Computed values

Q: What does PET-MAD-S 1.6 (machine-learned potential) give for TlSe-type In0.5Ga0.5Te?
A: The volume is 30.8 Å³ per atom.

Task: estimate the r²SCAN result for SrAg6In2 (space group P4/mmm).
Answer: plasma frequency 5.53 eV, rms Fermi velocity 8.33 ×10⁵ m/s, resistivity times mean free path 14.0 ×10⁻¹⁶ Ω m², lowest plasma frequency 5.14 eV, highest plasma frequency 5.71 eV and resistivity times mean free path along best axis 12.7 ×10⁻¹⁶ Ω m²

Task: estimate the r²SCAN+rVV10 result for amorphous Ta56Si29Hf15 oxide (remark: a learned potential made the glass).
Answer: density 6.193 g/cm³, Young's modulus 87.570 GPa, mean coordination of the cations 5.142, mean bond length 1.896 Å and formation energy -3.094 eV/atom

Q: What does r²SCAN give for rhombohedral VFeCo4Ga2 (space group R-3m, #166)?
A: The largest spin moment within a sphere is 3.08 μB.

Q: What does r²SCAN+D3(BJ) give for trigonal Ga7AlTe2Se6 (space group P3m1, #156) (under uniaxial strain of +2% in the [1-100] direction, other dimensions fixed)?
A: The hole mass (harmonic mean over directions) is 0.333 m_e, the energy relative to the unstrained cell is 2.776 meV/atom and the uniaxial stress, positive in tension is 1.839 GPa.

Q: What does r²SCAN+rVV10 give for P63/mmc BN(0001) on Fm-3m CrN(100)?
A: The work of separation is 0.62 J/m², the shortest distance across is 2.58 Å and the interface dipole is -0.86 eV.

Q: What does PBEsol+DMFT give for tetragonal RuPtPdNi5 (space group P4/mmm, #123)?
A: The largest lasting moment of a d shell in the paramagnet is 0.431 μB, the largest instantaneous moment of a d shell is 1.594 μB and the mass enhancement of the quasiparticles is 1.661.

Q: What does r²SCAN give for tetragonal YCo4As2 (space group P42/mnm, #136)?
A: The calculated band gap is 0.00 eV.